DFT results

## tetragonal RbKNpO4 in I4mm, no. 107
r2SCAN+U results
E_above_hull: 4 meV per atom
density: 5.58 g cm⁻³